CaBeF4 (space group I41/amd) by r2SCAN+rVV10 → density 2.92 g/cm³, energy above competing phases -32 meV/atom, cohesive energy 5.55 eV/atom
LaTiGe3 (space group #194) by DFT (r2SCAN) → density 6.58 g/cm³, energy above competing phases -57 meV/atom, cohesive energy 4.83 eV/atom, states at Fermi level 0.25 per eV per atom
Ba3Co2FeO8 (space group #11) by r2SCAN+U → density 6.06 g/cm³, energy above competing phases 34 meV/atom
Ba2CdF6 (space group Immm) by DFT (r2SCAN) → density 5.33 g/cm³, cohesive energy 4.72 eV/atom